{"compound": "Hf1 Li3 S8 Sc3", "space_group": "R-3m, rhombohedral", "method": "DFT (r2SCAN)", "energy above the convex hull [meV/atom]": 3, "E_coh [eV per atom]": 5.10, "D_calc [g/cc]": 3.41, "E_form (SOC) [eV per atom]": -1.980}